| formula | space group | system | functional | remark | result | measured |
|---|---|---|---|---|---|---|
| PdTeO3 | P21/m | - | DFT-LDA | - | cell volume per atom 14 A^3/atom | - |
| Y2S3 | P-3m1 | - | HSE | - | computed E_gap 2.6 eV | Y2S3 (monoclinic, P21/m): band gap = 2.58 eV |
| La2CoNiC | P4/mmm | - | r²SCAN | - | plasma energy ħω_p 3.06 eV; RMS Fermi velocity 3.81 ×10⁵ m/s; resistivity–mean free path product (ρλ) 21.4 ×10⁻¹⁶ Ω m²; lowest free-carrier plasma energy 2.77 eV; Drude plasma energy (maximum over directions) 3.19 eV; electrical resistivity times electron mean free path (ρ·λ) for transport along the best axis 19.2 ×10⁻¹⁶ Ω m² | - |
| Pm-3m SrTl(110) on Pmc21 AlInN2(100) [wurtzite (11-20)] | - | - | r²SCAN+rVV10 with HSE06 band edges | this method failed a lab check: a barrier's change between two metals on one substrate | n-type barrier height 1.08 eV; p-type barrier height 1.43 eV | - |
| Cu2Au2In | C2/m | - | r²SCAN | - | computed fundamental gap including spin–orbit effects 0.00 eV | - |
| C16H16Cl2N2O3 | P-1 | - | r²SCAN+rVV10 | - | density-of-states mass of conduction electrons 13 mₑ; conduction-band effective DOS at room temperature 1.2e+21 cm⁻³; energy separation to the next conduction band 0.00 eV; hole effective mass mp* 24 mₑ; mdh* 9.2 mₑ; NV (300 K) 7e+20 cm⁻³ | - |
| AgCuS | Cmcm | - | r²SCAN | - | electron effective mass m* 0.67 mₑ | - |
| RbCeBe2Cl8 | R-3 | - | HSE | - | maximum magnitude of the atomic-sphere moment μ(Ce) 0.98 Bohr magnetons | - |
| V4SiTe4 | Pbam | - | r²SCAN+rVV10 | - | elastic stiffness constant C44 14.2 GPa; elastic stiffness constant C55 11.4 GPa; elastic stiffness constant C66 14.3 GPa | - |
| EuPt2Si2 | I4/mmm | - | r²SCAN | - | computed E_gap 0.0 eV | - |
| Pb2NbO2(SeO3)2Cl | P21 | - | r²SCAN | - | ∂Eg/∂p -25.2 meV/GPa; computed dE_g/d ln V 0.84 eV; computed aV (lowest direct gap) 0.91 eV; bulk modulus of elasticity 33.2 GPa | - |
| ordered MgTe0.75S0.25 | Pmn21 | N_S | r²SCAN+rVV10 with HSE06 band edges | further charges may be stable | unpaired-spin count for q = 0 1; unpaired-spin count for q = -1 0.00 | - |
| TiV4Mo3 | P4/mmm | - | r²SCAN | - | optical reflectivity R at 450 nm 55 %; optical reflectivity R at 550 nm 58 %; optical reflectivity R at 633 nm 59 %; optical reflectivity R at 650 nm 59 % | - |
| Ba3Rh4Ge16 | I4/mmm | - | r²SCAN | - | optical reflectivity R at 450 nm 54 %; optical reflectivity R at 550 nm 52 %; optical reflectivity R at 633 nm 54 %; optical reflectivity R at 650 nm 54 % | - |
| La2Mg15Zn2 | R-3m | - | r²SCAN | - | lightness in the CIE L*a*b* color space 87; CIELAB a* 2; b* (CIELAB color) 2; CIELAB chroma 3 | - |
| BaPdGaAl | R3m | - | r²SCAN | - | volume-normalized absorption cross section of a small nanosphere in water (400–700 nm) 28 μm²/μm³; volume-normalized absorption cross section of a small nanosphere in water (700–1350 nm) 8.1 μm²/μm³ | - |
| C15H13Br2MnN3 | P-1 | - | r²SCAN+rVV10 | - | elastic stiffness constant C11 21.2 GPa; elastic stiffness constant C12 10.3 GPa; elastic stiffness constant C13 9.7 GPa; elastic stiffness constant C22 21.0 GPa; elastic stiffness constant C23 10.5 GPa; elastic stiffness constant C33 22.0 GPa | - |
| Cu2In | Cmcm | at a pressure of 8 GPa | r²SCAN | - | length of lattice vector a 8.559 Å; b-axis lattice constant 4.557 Å; lattice constant c 4.294 Å; ρ_calc 9.595 g/cm^3; average nearest-neighbor distance 2.548 Å; d_min(In–first shell) 2.639 Å | - |
| BeB2C4N2 | P-3m1 | - | r²SCAN+rVV10 | - | modulus of rigidity (G) 327 GPa; elastic modulus (E) 754 GPa | - |
| Pr3ReO7 | Cmcm | - | r²SCAN | has imaginary modes | lowest phonon frequency ω_min (imaginary shown as negative) -71 cm⁻¹; ω_max 755 cm⁻¹ | - |
| BaZnGa | Imm2 | cell parameters taken from SrZnGa | GGA-PBEsol | - | total EPC strength λ 1.195; electron mean free path at room temperature 3.278 nm | - |
| GaSe | C2/m | Vac_Se, 4i, frac. coords. 0.34 0 0.94, growth conditions minimizing the defect's E_form | r²SCAN+rVV10 with HSE06 band edges | further charges may be stable | formation energy with the Fermi level at midgap 1.60 eV | - |
| MgMnBr6 | P-31m | - | r²SCAN+U+rVV10 | - | magnesium electric field gradient (Vzz) -0.38 ×10²¹ V/m²; asymmetry parameter of the electric field gradient at Mg 0.00; Mg quadrupolar coupling magnitude 1.84 MHz; frequency of the uppermost Mg NQR line 0.552 MHz; manganese electric field gradient (Vzz) 0.046 ×10²¹ V/m²; asymmetry parameter of the electric field gradient at Mn 0.03 | - |
| Ca4NF5 | Immm | - | r²SCAN+rVV10 | - | modulus of rigidity (G) 44 GPa; elastic modulus (E) 110 GPa | - |
| La6Ga11TaO28(11-2) slab | C2 | atoms: as cut | r²SCAN+rVV10 | - | surface semilocal ionization energy 5.84 eV; surface EA (semi-local DFT) 1.59 eV | - |
| BaAl4As2O12 | I4/m | - | r²SCAN | - | electron polaron coupling constant α 2.30; Eb (electron polaron) 171 meV; polaron mass for electrons 0.91 mₑ; Fröhlich coupling constant α for holes 4.65; polaronic binding energy of a hole 360 meV; effective mass of the hole polaron 7.9 mₑ | - |
| Ba6AuP2N | P21/c | - | r²SCAN+rVV10 | - | phosphorus electric field gradient (Vzz) 1.81 ×10²¹ V/m²; asymmetry parameter of the electric field gradient at P 0.93; nitrogen electric field gradient (Vzz) 1.21 ×10²¹ V/m²; asymmetry parameter of the electric field gradient at N 0.92; N quadrupolar coupling magnitude 0.599 MHz; frequency of the uppermost N NQR line 0.587 MHz | - |
| Rb2MnSc2S6 | C2/m | - | r²SCAN | - | sulfur 3p band centre (filled states only, valence band top at zero) -2.20 eV | - |
| COS | R3m | - | rVV10 | - | cell volume per atom 20 A^3/atom | - |
| MgTiSiO5 | Cc | - | r²SCAN | - | shortest Si–O bond length 1.62 Å; shortest Ti–O bond length 1.84 Å; shortest Mg–O bond length 2.00 Å | - |
| ilmenite-type ZnSnO3 | R-3 | - | r²SCAN | - | energy gain upon hole self-trapping 0.316 eV; depth of the in-gap state of the self-trapped hole 1.16 eV | - |
| ordered CoGa0.5Al0.5(111) slab | P4/mmm | Co2GaAl-terminated, with Co2GaAl beneath | r²SCAN | - | surface energy per unit area 1.9 J m-2 | - |